Computed values

[DFT (PBEsol)] BaAg2Se2 (I4/mmm): entropy at 298.15 K = 238.40 J/(mol K)
[r2SCAN meta-GGA] ZrSi2O6 (P-31m): entropy at 298.15 K = 103.95 J/(mol K)
[DFT (PBEsol)] TiSi2C3 (P3m1): entropy at 298.15 K = 67.68 J/(mol K)
[r2SCAN meta-GGA] NbAl (P-6m2): entropy at 298.15 K = 55.94 J/(mol K)
[PET-OMAD-S (machine-learned potential)] CaO (P63/mmc): entropy at 298.15 K = 40.52 J/(mol K); vs experimental value: CaO (cubic, Fm-3m): standard entropy = 40 J/(mol K)
[DFT (PBEsol)] wurtzite CdSe (P63mc): entropy at 298.15 K = 86.56 J/(mol K); vs experimental value: standard entropy = 83.3 J/(mol K) (hexagonal, 298 K)
[PET-OMAD-S (machine-learned potential)] SrAl2C2 (P-3m1): entropy at 298.15 K = 88.00 J/(mol K)
[PET-OMAD-S (machine-learned potential)] InAl2PAs2 (P3m1): entropy at 298.15 K = 180.54 J/(mol K)
[r2SCAN meta-GGA] α-rhombohedral B, at 7.5 GPa: entropy at 298.15 K = 4.880 J/(mol K); vs experimental value: B (phase not stated) at ambient pressure: standard entropy = 1.403 cal/(mol K) (298 K, crystalline)
[PET-OMAD-S (machine-learned potential)] IrPd (P-6m2): entropy at 298.15 K = 72.56 J/(mol K)
[r2SCAN meta-GGA] CaInN (P4/nmm): entropy at 298.15 K = 86.22 J/(mol K)
[DFT (PBEsol)] CaMg2BiAs (P3m1): entropy at 298.15 K = 179.05 J/(mol K)